Calculated properties

Q: What does r²SCAN give for monoclinic Al$_{4}$Au$_{2}$Sc$_{3}$ (space group No. 12) (remark: metallic, and in good metals electrons carry most of the heat)?
A: The Pugh's ratio B/G is 1.68, the compressional wave velocity is 5.13 km/s, the transverse wave speed c$_{T}$ is 2.95 km/s, the average sound velocity is 3.28 km/s, the θ$_{D}$ is 370 K and the κ$_{L}$,min is 0.88 W m-1 K-1.